Computed values

HSE06 predicts that the (Cl_C–Ga_Si) defect complex in 4H-silicon carbide in P63mc has a (−1/−2) thermodynamic transition level above the valence band edge of 3.10 eV and a (−1/−2) thermodynamic transition level below the conduction band edge of 0.04 eV. r²SCAN+rVV10 with HSE06 band edges gives Nb on Mo's site in WMoS4 in P-6m2 a (0/−1) thermodynamic transition level above the valence band edge of 0.09 eV and a (0/−1) thermodynamic transition level below the conduction band edge of 1.28 eV. DD-RSH-CAM gives the Zr_Sm defect in SmSr2SbO6 in P21/c (remark: 4f levels left out) a (+1/−1) thermodynamic transition level above the valence band edge of 5.68 eV and a (+1/−1) thermodynamic transition level below the conduction band edge of 1.49 eV. HSE06 predicts that the Si_Ga defect in gallium(III) telluride (Ga2Te3) in Cc (at (0.03, 0.25, 0.5), Wyckoff 4a) has a (+1/−1) thermodynamic transition level above the valence band edge of 1.06 eV and a (+1/−1) thermodynamic transition level below the conduction band edge of 0.29 eV. r²SCAN with HSE06 band edges gives the Fe_Nb defect in fergusonite yttrium niobate a (+1/0) thermodynamic transition level above the valence band edge of 1.22 eV, a (+1/0) thermodynamic transition level below the conduction band edge of 4.02 eV, a (0/−1) thermodynamic transition level above the valence band edge of 2.05 eV, a (0/−1) thermodynamic transition level below the conduction band edge of 3.19 eV, a (−1/−2) thermodynamic transition level above the valence band edge of 2.10 eV and a (−1/−2) thermodynamic transition level below the conduction band edge of 3.14 eV. r²SCAN with HSE06 band edges predicts that the Sn_i defect in SnHfO4 in Cmmm (remark: further charges may be stable) has a (+4/+2) thermodynamic transition level above the valence band edge of 2.88 eV, a (+4/+2) thermodynamic transition level below the conduction band edge of 1.24 eV and a (+2/0) thermodynamic transition level above the valence band edge of 3.66 eV. PBE0 predicts that the (As_Si–B_Si) defect complex in alpha-quartz silica (remark: the host may rearrange around As_Si–B_Si(-2)) has a (0/−2) thermodynamic transition level above the valence band edge of 5.74 eV. r²SCAN predicts that the (O_N–S_N) defect complex in wurtzite aluminum nitride in P63mc has a (+2/0) thermodynamic transition level above the valence band edge of 3.76 eV. HSE06 gives the Te_i defect in Ga2TeS2 in I41md (remark: further charges may be stable) a (+2/0) thermodynamic transition level above the valence band edge of 0.51 eV, a (+2/0) thermodynamic transition level below the conduction band edge of 2.51 eV, a (0/−2) thermodynamic transition level above the valence band edge of 2.80 eV and a (0/−2) thermodynamic transition level below the conduction band edge of 0.22 eV. r²SCAN gives the V_O defect in hexagonal germanium dioxide a (+2/0) thermodynamic transition level above the valence band edge of 1.62 eV. r²SCAN+rVV10 with HSE06 band edges predicts that the Mg_In defect in In2AgAsS2 in I-4m2 has a (0/−1) thermodynamic transition level above the valence band edge of 0.06 eV and a (0/−1) thermodynamic transition level below the conduction band edge of 0.74 eV. HSE06 gives the Cl_O defect in magnesium orthogermanate (Mg2GeO4) in Pnma (Wyckoff position 8d at (0.16, 0.52, 0.27)) a (+1/−1) thermodynamic transition level above the valence band edge of 4.52 eV and a (+1/−1) thermodynamic transition level below the conduction band edge of 0.96 eV. r²SCAN+rVV10 with HSE06 band edges gives Sb on Te's site in sulvanite Cu3NbTe4 in P-43m a (0/−1) thermodynamic transition level above the valence band edge of 0.24 eV and a (0/−1) thermodynamic transition level below the conduction band edge of 1.28 eV. HSE06 predicts that the Si_i defect in orthorhombic barium orthosilicate in Pnma has a (0/−1) thermodynamic transition level above the valence band edge of 4.37 eV, a (0/−1) thermodynamic transition level below the conduction band edge of 2.05 eV, a (−1/−2) thermodynamic transition level above the valence band edge of 4.67 eV and a (−1/−2) thermodynamic transition level below the conduction band edge of 1.75 eV. HSE06 gives the O_Sb defect in AlInSb2 in I-42d a (+1/−1) thermodynamic transition level above the valence band edge of 0.64 eV and a (+1/−1) thermodynamic transition level below the conduction band edge of 0.69 eV. r²SCAN with HSE06 band edges gives the Sb_i defect in α-magnesium silver antimonide (remark: further charges may be stable) a (0/−1) thermodynamic transition level above the valence band edge of 0.00 eV and a (0/−1) thermodynamic transition level below the conduction band edge of 0.29 eV. HSE06 predicts that the C_i defect in a-Zr2Al2O7 (site-averaged) (remark: this method failed its lab check; a learned potential made the glass) has a (+2/0) thermodynamic transition level above the valence band edge of 3.45 eV, a (+2/0) thermodynamic transition level below the conduction band edge of 1.82 eV, a (0/−2) thermodynamic transition level above the valence band edge of 3.59 eV, a (0/−2) thermodynamic transition level below the conduction band edge of 1.68 eV, a (−2/−4) thermodynamic transition level above the valence band edge of 4.22 eV and a (−2/−4) thermodynamic transition level below the conduction band edge of 1.05 eV. r²SCAN with HSE06 band edges gives As on Se's site in Na2Se3 in Pnma (site 4c at 0.38 0.25 0.2) a (+1/0) thermodynamic transition level above the valence band edge of 0.28 eV, a (+1/0) thermodynamic transition level below the conduction band edge of 1.12 eV, a (0/−1) thermodynamic transition level above the valence band edge of 1.16 eV and a (0/−1) thermodynamic transition level below the conduction band edge of 0.24 eV. HSE06 gives the H_i defect in Ag5LaBa2S6 in C2/m a (+1/−1) thermodynamic transition level above the valence band edge of 1.49 eV and a (+1/−1) thermodynamic transition level below the conduction band edge of 0.76 eV. HSE06 predicts that the Sb_Pb defect in calcium hexafluoroplumbate (CaPbF6) in Fm-3m (remark: further charges may be stable) has a (+1/0) thermodynamic transition level above the valence band edge of 5.31 eV and a (+1/0) thermodynamic transition level below the conduction band edge of 0.68 eV. HSE06 predicts that interstitial H in In2GeS4 in Pnma has a (+1/−1) thermodynamic transition level above the valence band edge of 1.16 eV and a (+1/−1) thermodynamic transition level below the conduction band edge of 0.14 eV. r²SCAN+rVV10 with HSE06 band edges gives In on Zn's site in ZnInAsTe in R3m a (+1/0) thermodynamic transition level above the valence band edge of 1.01 eV and a (+1/0) thermodynamic transition level below the conduction band edge of 0.01 eV. r²SCAN+rVV10 with HSE06 band edges predicts that the F_Se defect in ZrAc2Cs2Se6 in C2/m (Wyckoff 8j, x = 0.21, y = 0.15, z = 0.69) (remark: further charges may be stable) has a (+1/0) thermodynamic transition level above the valence band edge of 2.32 eV and a (+1/0) thermodynamic transition level below the conduction band edge of 0.37 eV. PBE0 gives the (Al_Si–C_N) defect complex in sinoite (disilicon dinitride oxide) a (0/−1) thermodynamic transition level above the valence band edge of 1.62 eV and a (−1/−2) thermodynamic transition level above the valence band edge of 4.22 eV.